{"formula": "CaPd3P", "sg": "Pm-3m", "xc": "PBEsol", "magnetic moment [μB/atom]": 0.0}
{"formula": "Mg3WO6", "sg": "R3", "xc": "r²SCAN", "static dielectric constant": 15}
{"formula": "ScGaAl2O6", "sg": "R3", "xc": "SCAN", "theoretical band gap [eV]": 4.8}
{"formula": "FeBr2 (ferrous bromide)", "sg": "C2/m", "xc": "r2SCAN+U", "density [g/cm³]": 4.41, "energy above competing phases [meV/atom]": -191, "expt.": "FeBr2 (phase not stated): density 4.636 g/cm³ (298 K, hexagonal crystals)"}
{"formula": "CuAu-ordered In0.5Ga0.5Sb", "sg": "P-4m2", "xc": "PBEsol", "volume [Å³/atom]": 32}
{"formula": "Y2NPo", "sg": "R-3m", "xc": "r2SCAN+rVV10", "formation energy [eV/atom]": -1.4}
{"formula": "KZn4P3", "sg": "R-3m", "xc": "r²SCAN", "formation energy [eV/atom]": -0.4}
{"formula": "Rb3As7", "sg": "Cm", "xc": "r2SCAN+rVV10", "density [g/cm³]": 3.65, "energy above competing phases [meV/atom]": 52, "cohesive energy [eV/atom]": 2.79}
{"formula": "HgTe2O5", "sg": "P21/c", "xc": "r2SCAN+rVV10", "density [g/cm³]": 6.86, "energy above competing phases [meV/atom]": 58, "cohesive energy [eV/atom]": 3.41}
{"formula": "La2NiCoO6", "sg": "P-1", "xc": "r2SCAN+U", "largest atomic moment [μB]": 2.77, "magnetisation [T]": 0.50}
{"formula": "Ba2CoTaO6", "sg": "R-3m", "xc": "r2SCAN+U", "density [g/cm³]": 7.60, "energy above competing phases [meV/atom]": 42}
{"formula": "V2TaNbO8", "sg": "C2/m", "xc": "PBE", "lattice constant a [Å]": 9.442, "lattice constant b [Å]": 6.042, "lattice constant c [Å]": 4.720, "density [g/cm³]": 6.213, "mean distance to the nearest neighbour [Å]": 2.002, "β of the conventional cell [°]": 90.98}
{"formula": "SrPd3", "sg": "Pm-3m", "xc": "r²SCAN", "magnetic moment [μB/atom]": 0.0}
{"formula": "NbOCl2 (niobium oxydichloride)", "sg": "Pmn21", "xc": "r2SCAN+rVV10", "volume [Å³/atom]": 20}
{"formula": "CrMnFe4As2", "sg": "Amm2", "case": "(100) facet", "xc": "learned potential, on a structure that it relaxed and DFT didn't", "adsorption energy of H by a learned potential, on a structure that it relaxed and DFT didn't [eV]": -0.62}
{"formula": "AuScO2", "sg": "P63/mmc", "xc": "HSE06", "theoretical least direct gap [eV]": 2.97}
{"formula": "RbAcSbH", "sg": "P4/nmm", "xc": "r2SCAN+rVV10", "magnetic moment [μB/atom]": 0.0}
{"formula": "La2CI2", "sg": "R-3m", "xc": "r2SCAN+rVV10", "barrier to sliding [meV/Å²]": 1.32}
{"formula": "Janus SnSSe", "sg": "P3m1", "case": "2D form, 1 layer", "xc": "r2SCAN+D3(BJ)", "cleavage energy [J/m2]": 0.3}
{"formula": "Y4GaSb", "sg": "I4mm", "xc": "r²SCAN", "density [g/cm³]": 5.47, "energy above competing phases [meV/atom]": 54, "cohesive energy [eV/atom]": 4.36, "states at Fermi level [per eV per atom]": 0.69}
{"formula": "ordered In0.5Ga0.5N", "sg": "R-3m", "case": "+1% uniaxial strain along [0001]", "xc": "PBEsol", "bulk modulus [GPa]": 196}
{"formula": "Rb3W", "sg": "Fm-3m", "xc": "PBEsol", "remark": "doubtful: the cell and its end members may not have kept one structure", "energy of mixing from Rb and W in the Im-3m structure [meV/atom]": 2087}
{"formula": "α-platinum(IV) oxide", "sg": "P-3m1", "case": "2D form, 4 layers", "xc": "r2SCAN+D3(BJ)", "surface ionization energy [eV]": 7.3}
{"formula": "CuAgTa2O6", "sg": "R32", "xc": "GW (G0W0 from PBE)", "theoretical smallest direct gap [eV]": 1.523}